First-principles data

crystal & space group & theory & remark & result \\
\hline
In$_{5}$N$_{2}$As$_{3}$ & C2, #5 & DFT-PBEsol & - & unit cell volume (Z = 2) 443.5 Å³ \\
Cs$_{2}$ClBr & R-3m, #166 & DFT-r2SCAN & - & unit cell volume (hexagonal axes) 550.4 Å³; number of formula units Z 3 \\
CaIn$_{5}$N$_{2}$ & P-3m1, #164 & r2SCAN+rVV10 & - & volume of the conventional unit cell 313.8 Å³; number of atoms in the cell 16 \\
PdTlPb$_{6}$ & I4/m, #87 & DFT-r2SCAN & - & volume of the conventional unit cell (32 atoms) 930.2 Å³; volume per atom 29.07 Å³ \\
TlSb$_{2}$O$_{6}$ & P-31m, #162 & DFT-r2SCAN & - & cell volume 266.0 Å³; number of atoms in the cell 18 \\
Ra$_{4}$Nb$_{3}$VO$_{12}$ & Im-3m, #229 & r2SCAN+U & - & volume of the unit cell 568.8 Å³; number of formula units Z 2; volume per atom 14.22 Å³ \\
L12 MnZn$_{3}$ & - & DFT-PBE & not the ground state & volume of the unit cell (4 atoms) 55.36 Å³ \\
Y$_{5}$Bi$_{4}$Te & Immm, #71 & r2SCAN+rVV10 & - & volume of the unit cell 614.6 Å³; number of formula units Z 2 \\